Calculated properties

Ba2PaO4 in Pbam was studied in r²SCAN, where its density of states at the Fermi level with spin-orbit coupling equals 0.07 per eV per atom. CrIrO₆Y in P3̄1c, #163 was studied in r2SCAN+U, where its B/G equals 2.44, its P-wave velocity V_P equals 6.17 km s⁻¹, its transverse sound velocity equals 3.18 km s⁻¹, its average sound velocity equals 3.56 km s⁻¹, its Θ_D equals 462 K and its minimum lattice thermal conductivity equals 1.3 W m-1 K-1. Within r2SCAN+rVV10, Ba₂Ga₂InSb₄ in C2/m, #12 is found to have a D(E_F) of 0.19 per eV per atom. Within LDA, C₂SiTi in P6₃mc, #186 is found to have a m_h* (harmonic average over directions) of 0.537 m_e. Within r²SCAN, N₆SrZr₄ in Cmcm, #63 is found to have an elastic shear modulus of 107 GPa, a Young's modulus of elasticity of 269 GPa, a Poisson ratio of 0.26, a volumetric mass density of 6.03 g cm⁻³, a K of 184 GPa and a universal elastic anisotropy (A_U) of 0.31. Within r²SCAN, Cu4Zn2Ga3 in C2/m is found to have a Cu 3d orbital occupancy per atom of 9.7, an occupied Cu 3d band center relative to the Fermi level of -3.51 eV, a Zn 3d orbital occupancy per atom of 10, an occupied Zn 3d band center relative to the Fermi level of -7.83 eV, a Ga 4s orbital occupancy per atom of 1.4 and an occupied Ga 4s band center relative to the Fermi level of -6.60 eV. Er₂OS₂ in P2₁/c, #14 was studied in r²SCAN (remark: 4f levels left out), where its pressure coefficient of the band gap dE_g/dP equals -17.5 meV/GPa, its calculated band gap volume deformation potential equals 1.77 eV, its calculated a_V (lowest direct gap) equals 2.29 eV and its K equals 101 GPa. Holes in pseudocubic Si3P4 in P-43m was studied in HSE06 + spin-orbit coupling, where its thermopower S with 1e+18 carriers/cm³ at 900 K equals 587 uV/K, its thermopower S with 1e+19 carriers/cm³ at 900 K equals 578 uV/K, its thermopower S with 1e+20 carriers/cm³ at 900 K equals 384 uV/K and its thermopower S with 1e+21 carriers/cm³ at 900 K equals 195 uV/K. Electrons in hexagonal Na3P in P63/mmc was studied in r2SCAN + spin-orbit coupling, where its thermopower S with 1e+18 carriers/cm³ at 600 K equals -341 uV/K, its thermopower S with 1e+19 carriers/cm³ at 600 K equals -161 uV/K and its thermopower S with 1e+20 carriers/cm³ at 600 K equals -53 uV/K. Within HSE06, OSc₂ in P3̄m1, #164 (remark: doubtful: it includes the strain energy of another functional's geometry) is found to have a formation energy per atom of -2.0 eV/atom. AuCuO₄Rb₂ in Amm2, #38 was studied in HSE06, where its calculated band gap E_g equals 2.4 eV. Within r²SCAN, In₂IrSr in Cmcm, #63 is found to have a u_rms(In) along a at 298 K of 0.092 Å, an rms vibrational amplitude of In in the b direction at 298 K of 0.110 Å and a r.m.s. amplitude of thermal vibration of In along the c-axis at T = 298 K of 0.090 Å. B₂O₄Zn in C2/c, #15 (300 K) was studied in r²SCAN, where its median speed of heat-carrying phonons along the lowest-κ direction equals 2.5 km s⁻¹ and its median lifetime of the phonons responsible for heat conduction along the hardest heat-flow direction equals 5.7 ps. Within PBEsol, the (110) surface of LiHTe in Pmc21 (7.4 Å film) is found to have a film thickness t from the outermost nuclear positions of 6.568 Å and a min. internuclear distance of 1.676 Å. C₁₃H₁₃CuN₃O₃ in P2₁, #4 was studied in r2SCAN+rVV10, where its C46 equals -1.3 GPa. Within PET-OMAD-S (machine-learned potential), BMg₂Pt₄Zn₂ in I4/mmm, #139 is found to have a mean atomic volume of 14 Å3/atom. Within r2SCAN+U, MnO₈P₂ in C2/c, #15 is found to have an electron DOS mass m_de of 5.2 m_e, a N_c at 300 K of 2.9e+20 cm^-3, an energy separation to the next conduction band of the same spin of 0.01 eV, a valence-band hole effective mass of 14 m_e, a m*_DOS,h of 14 m_e and an effective density of states at the valence band edge at 300 K of 1.4e+21 cm^-3. Within r2SCAN+rVV10, PdCoO₂ (011̄2) (R3̄m)/dititanium oxide (011̄1) (P3̄m1) is found to have a separation work of 3.46 J m-2, a shortest distance across the interface of 1.89 Å and a work function difference (PdCoO₂ minus Ti₂O) of 1.56 eV. A neutral O vacancy defect (Vac_O) in double perovskite La₂MgO₆Ti was studied in HSE06, where its change in net magnetic moment per vacancy equals 0.00 Bohr magnetons. Within BEEF-vdW, a neutral Ga vacancy defect (Vac_Ga) (5-fold site) in Ba₂Ga₃SiZn₄ in P4̄m2, #115 (30-atom supercell) is found to have a N(E) within ~0.4 eV of E_F of 0.455 states/eV per atom. Within HSE06 + spin-orbit coupling, CdS/MgS on ZnSe(001) is found to have an electron barrier from CdS into MgS of 1.495 eV, a hole barrier from CdS into MgS of 1.003 eV, a calculated band gap E_g of CdS of 2.041 eV and a calculated band gap E_g of MgS of 4.539 eV. Within PBEsol+DMFT at 600 K with a fixed double counting, trigonal C₅V₆ is found to have a spectral weight on magnetic ions normalised to the total at the poorer edge of the DMFT energy gap, assigned 0 if there is no gap or a broad band sets it of 0.00 %. Within r²SCAN, In₅MgSn in P4/mmm, #123 is found to have an In–Sn nearest-neighbor distance of 3.14 Å and a Mg–In nearest-neighbor distance of 3.18 Å. Within r2SCAN+rVV10, AuRuF7 in P-1 is found to have a mean atomic volume of 14 Å3/atom. Within r²SCAN, Nb₃PtV₈ in R3m, #160 is found to have a Nb 4d partial density of states at the Fermi level per eV per Nb atom of 0.87, a V 3d partial density of states at the Fermi level per eV per V atom of 0.87 and a Pt 5d partial density of states at the Fermi level per eV per Pt atom of 0.64. AgMnS₄Sn in Imma, #74 was studied in HSE06, where its calculated minimum direct energy gap equals 0.86 eV and its calculated band gap with SOC equals 0.72 eV. Within MACE-MPA-0 (machine-learned potential), CuMnNi in I4mm, #107 is found to have a formation energy per atom of 0.0 eV/atom. CaCuLaPt in P3m1, #156 was studied in HSE03+SOC, where its calculated band gap E_g equals 0.0 eV. CoMg₃₀O₃₂Sr in P4/mmm, #123 was studied in HSE06, where its maximum magnitude of the atomic-sphere moment μ(Co) equals 2.54 Bohr magnetons. C₁₆H₁₆N₄O₆S₂ in P1̄, #2 was studied in r2SCAN+rVV10, where its C 2p orbital occupancy per atom equals 2.8, its occupied C 2p band centre relative to the VBM equals -5.06 eV, its H 1s orbital occupancy per atom equals 0.6, its occupied H 1s band centre relative to the VBM equals -7.06 eV, its O 2p orbital occupancy per atom equals 4.9 and its occupied O 2p band centre relative to the VBM equals -3.22 eV. FePdNi4 in F-43m was studied in r²SCAN, where its frequency of the lowest Γ-point optical mode (negative values denote imaginary frequencies) equals 33.04 1/cm. Within r2SCAN+rVV10 with HSE06 band edges, F on O's site in C15H12Br2N2O3 in Cc (site 4a at 0.22 0.09 0.71, in equilibrium with the phases into which the crystal would decompose) is found to have a formation energy ΔE_f with the Fermi level at the center of the bandgap of 1.60 eV.